First-principles data

I-Cu<sub>2</sub>WS<sub>4</sub>, P dopant on a S site, Δμ at the growth limit of lowest defect ΔH<sub>f</sub> | r²SCAN+rVV10 with HSE06 band edges | formation energy with Fermi level in mid gap 2.24 eV
P<sub>2</sub>Se<sub>3</sub> (#14) | r²SCAN and r²SCAN+rVV10 | electronic permittivity 7.63 | ionic permittivity 1.17 | refractive index 2.76 | birefringence 0.695 | reflectance below the gap 0.220 | electronic polarisability 20.8 Å³ per formula unit
TaPtS<sub>2</sub>Se<sub>2</sub> (#156), Nb dopant on a Ta site, 1 in every 4 substituted | LDA | density of states within about 0.4 eV of the Fermi level 0.325 states/eV per atom
Ag3ZnF8 (Cm) | r²SCAN and HSE06 | highest polar longitudinal frequency 569 cm-1
TiMoNbIr (#216) | HSE06 (remark: doubtful: it includes the strain energy of another functional's geometry) | energy of formation -0.39 eV per atom
YIrO<sub>4</sub> (#14), N dopant on an O site (site 1 of 4), 1 in every 32 substituted | HSE06 | substitution energy 3.60 eV
MgGe(SO4)3 (R3c) | r²SCAN | volume 12.8 Å³ per atom
GeSe(100) with a Sr<sub>3</sub>P<sub>4</sub>(010) overlayer | r²SCAN+rVV10 | work of separation 0.64 J/m² | shortest distance across 2.49 Å | interface dipole -1.29 eV
Zr<sub>2</sub>CoGa<sub>3</sub> (#8) | r²SCAN | states at the Fermi level 0.48 per eV per atom
FeB-type HfSi, under 7.5 GPa | PET-OMAD-S (machine-learned potential) | lowest optical phonon at the zone centre (negative if imaginary) 114.9 cm⁻¹
Bi<sub>2</sub>Sn<sub>3</sub>Te<sub>6</sub>(0001) surface (#166), Te-terminated, with Bi beneath, from the bulk band edges | HSE06 | surface ionization energy 4.73 eV
C<sub>9</sub>H<sub>9</sub>BrCuN<sub>5</sub> (#2) | r²SCAN+rVV10 | elastic constant (C45) -8.4 GPa | elastic constant (C46) 4.3 GPa | elastic constant (C56) -5.1 GPa
Mn<sub>4</sub>ScN<sub>5</sub> (#166) | r²SCAN | density 5.77 g/cm³ | energy above competing phases 49 meV/atom | cohesive energy 4.95 eV/atom | states at Fermi level 0.28 per eV per atom
BiOS (I4/mmm) | r²SCAN+rVV10 | volume 18.6 Å³ per atom
Ba2Mg2Sb2O (P63/mmc) | r²SCAN+rVV10 | volume 28.3 Å³ per atom
Hf<sub>2</sub>Pt<sub>9</sub>Sb (#123) | r²SCAN | quadrupole coupling size (Sb) 89.3 MHz | highest NQR line (Sb) 26.8 MHz
Pt15Sc16RhO56 (R-3m) | r²SCAN | energy of formation -2.15 eV per atom
Zr<sub>2</sub>NiPdCu<sub>2</sub>In<sub>2</sub> (#115) | r²SCAN | bulk modulus 141 GPa
bcc W(100) with a Tb(0001) overlayer, fit 3 | r²SCAN+rVV10 | work of separation 3.88 J/m² | shortest distance across 2.88 Å | contact potential -1.14 eV
Bi<sub>2</sub>GeO<sub>5</sub> (#36), +3% (001) biaxial strain, out-of-plane dimension fixed | PBEsol | computed band gap 2.38 eV [lab value: Bi2GeO5 (orthorhombic, Cmc21): optical gap = 3.35 eV (powder, nanostructure, from absorption edge near 370 nm, nanosheet microflowers, UV-vis diffuse reflectance)]
Pm-3m SrTiO3(110) on R3c BiAlO3(11-20) | r²SCAN+rVV10 with HSE06 band edges | valence offset (film less substrate) -0.06 eV
NASICON-type BaZr<sub>4</sub>(PO<sub>4</sub>)<sub>6</sub>, T = 300 K | r²SCAN | cubic forces at classical thermal displacements percent of harmonic 13
IrAl2 (Pnma) | r²SCAN | states at the Fermi level 0.22 per eV per atom
GaCrTaO<sub>6</sub>(100) surface (#102), terminated by 3 O, with GaCrTa beneath, from the bulk band edges | HSE06 | surface electron affinity 5.67 eV
CaSr3Zn2 (P4mm), on the lattice of BaSr3Zn2 | LDA | density of states within about 0.2 eV of the Fermi level 0.779 states/eV per atom
KGeBr<sub>3</sub> (#11) | r²SCAN+rVV10 shifted to the HSE06 gap | refractive index at long wavelengths 1.96 | electronic permittivity 3.85 | refractive index at 589 nm 2.04 | birefringence at long wavelengths 0.123 | birefringence at 589 nm 0.156 | Abbe number 17
LaHfNbO<sub>6</sub> (#163), T = 600 K | r²SCAN | cubic forces at classical thermal displacements percent of harmonic 21 | four phonon percent of heat carrying phonons scattering 10 | tunnelling percent of conductivity 30
V<sub>4</sub>Si<sub>9</sub> (#21) | r²SCAN | density 4.51 g/cm³ | energy above competing phases 82 meV/atom | cohesive energy 5.02 eV/atom | states at Fermi level 0.53 per eV per atom
IrSiS (#14) | HSE06 | computed least direct gap 1.95 eV | computed band gap with spin-orbit coupling 1.75 eV | computed least direct gap with spin-orbit coupling 1.86 eV
Mg<sub>31</sub>NiO<sub>32</sub> (#221) | r²SCAN+U | energy of formation -2.99 eV per atom
SrAl2Se4 (Cccm) | HSE06 | computed band gap 4.10 eV
ZnSe<sub>2</sub>(110) with a Gd<sub>2</sub>O<sub>3</sub>(110) overlayer | r²SCAN+rVV10 with HSE06 band edges (remark: 4f levels left out) | valence offset (film less substrate) -1.74 eV | conduction offset (film less substrate) 2.00 eV